Calculated properties

crystal  space group  theory  result
CoPd₂  C2/m, monoclinic  MEAM (force field)  unit cell volume (Z = 4) 163.0 Å³
GePb₂Te₃  P3̄m1, trigonal  CAM-B3LYP  volume of the conventional unit cell (Z = 1) 198.3 Å³
Y₅C₃P  C2/m, monoclinic  r²SCAN  volume of the unit cell 691.2 Å³; number of atoms in the cell 36; volume per atom 19.20 Å³
Ca₄AgAu₃P₄  Imm2, orthorhombic  PET-MAD-S 1.6 (machine-learned potential)  volume of the unit cell (Z = 2) 501.2 Å³
Bi₂Hg₅Si₄F₃₆  P3̄, trigonal  r²SCAN  conventional cell volume 625.1 Å³; number of atoms in the cell 47; volume per atom 13.30 Å³
skutterudite LaRu₄P₁₂  -  revPBE  volume of the unit cell 538.9 Å³; number of atoms in the cell 34
ThAsS  P4/nmm, tetragonal  LDA  unit-cell volume (Z = 2) 127.8 Å³
LiTi₄O₅  I4/m, tetragonal  r²SCAN  unit-cell volume 184.0 Å³; number of atoms in the cell 20; volume per atom 9.200 Å³
Ga₄As  P4̄3m, cubic  LDA  unit cell volume (5 atoms) 102.9 Å³; volume per atom 20.57 Å³
HfCo₂  Fd3̄m, cubic  PET-OMAD-S (machine-learned potential)  volume of the unit cell 310.3 Å³; number of atoms in the cell 24
columbite-type SnO₂  -  MS-B86bl  conventional cell volume (12 atoms) 146.6 Å³; volume per atom 12.21 Å³
CsGaI₃  Pm3̄m, cubic  r2SCAN+rVV10  unit cell volume (5 atoms) 195.2 Å³; volume per atom 39.03 Å³
Ga2NP  P-4m2  MACE-MPA-0 (machine-learned potential)  conventional cell volume 64.38 Å³; number of formula units Z 1; volume per atom 16.09 Å³
GeNbOBr₅  Cm, monoclinic  r²SCAN  volume of the conventional unit cell (Z = 2) 500.0 Å³
ordered In₀.₅Al₀.₅P  P3m1, trigonal  PBEsol  cell volume V (16 atoms) 364.1 Å³
Rb₃SbSe₄  I4̄3m, cubic  BEEF-vdW  conventional cell volume (16 atoms) 619.8 Å³
ZnGeN₂  Pmc2₁, orthorhombic  r²SCAN  volume of the conventional unit cell 90.56 Å³; number of atoms in the cell 8
GaAs  -  PBE  volume of the conventional unit cell 189.9 Å³; number of atoms in the cell 8
CaSO₄  Cmcm, orthorhombic  PBEsol  unit-cell volume (24 atoms) 331.6 Å³
Cd3HgS3Se  P4/mmm  PET-OMat-S (machine-learned potential)  cell volume V 174.5 Å³; number of formula units Z 1; volume per atom 21.81 Å³
Ga₂Al₂As₃Sb  R3m, rhombohedral  PBEsol  unit cell volume (hexagonal axes, 24 atoms) 580.6 Å³
2H-LiNbS2  P63/mmc  r2SCANh  unit cell volume 125.8 Å³; number of formula units Z 2
GdY₃Cu₂O₈  Amm2, orthorhombic  MACE-MPA-0 (machine-learned potential)  volume of the unit cell (28 atoms) 358.8 Å³
Zn₂BPN₄  I4̄, tetragonal  r2SCAN+rVV10  unit-cell volume 142.4 Å³; number of formula units Z 2